crystal; space group; method; volume of the conventional unit cell (hexagonal axes) [Å³]; number of atoms in the cell
CdBe4Au3; R3; MACE-MPA-0 (machine-learned potential); 319.0; 24